Compound & Symmetry & System & Method & Remark & Result \\
\hline
Zn2VO3(PO4) & Cm & - & r²SCAN & signs depend on the cell's orientation & piezoelectric stress coefficient e31 -0.69 C/m²; piezoelectric stress coefficient e32 0.08 C/m²; piezoelectric stress coefficient e33 0.34 C/m²; piezoelectric stress coefficient e35 0.55 C/m² \\
WMo2Pt & P4/mmm & - & EAM (force field) & - & volume per atom 16.8 Å3/atom \\
TiPd4Al3 & R-3m & - & r²SCAN & - & reflectivity (450 nm) 45 %; reflectivity (550 nm) 54 %; reflectivity (633 nm) 61 %; reflectivity (650 nm) 61 % \\
C49 ZrSi2(021) grown on rhombohedral ZnPtF6(12-32), fit 2 & - & - & r2SCAN+rVV10 & - & shortest film–substrate distance 1.62 Å; interface dipole -2.16 eV \\
CaSnRuO6 & P-31c & - & r²SCAN & - & bulk modulus B0 105 GPa \\
ilmenite-type zinc tin trioxide & - & temp. 600 K & r²SCAN & - & cutoff frequency for 50% of the phonon heat transport 62 cm-1; cutoff frequency for 90% of the phonon heat transport 194 cm-1 \\
PtSnSb & P2_1/c & - & r²SCAN & - & volume per atom 23.5 Å3/atom \\
AgBiO2 & C2/m & - & r²SCAN & - & ε∞ (isotropic average) 5.553; polarization-averaged long-wavelength refractive index 2.356 \\
tetragonal BaNb4O6(001) grown on hexagonal Si3N4(10-10) & - & - & r2SCAN+rVV10 & - & shortest film–substrate distance 1.62 Å; interface dipole -2.82 eV \\
strontium zincate & R-3m & biaxially strained by +1% in the (10-10) plane & r²SCAN & - & lattice constant a 3.792 Å; cell length c 18.06 Å; crystallographic density Dx 4.057 g/cm³; mean nearest-neighbour (NN) spacing 1.943 Å; shortest Sr–neighbor distance in the first coordination shell 2.529 Å; d_max from Sr to its first coordination shell 2.541 Å \\
SnO2 & C2/m & - & PBEsol & - & lowest ω_opt(Γ) (< 0 if imaginary) 84.14 cm-1 \\
fergusonite yttrium orthoniobate & - & point defect Li_Nb, 1 out of 8 & SCAN0 & - & theoretical energy gap between occupied and unoccupied states 3.921 eV; total spin magnetic moment of the cell 4 μ_B; largest local spin magnetic moment μ_spin 0.741 μ_B \\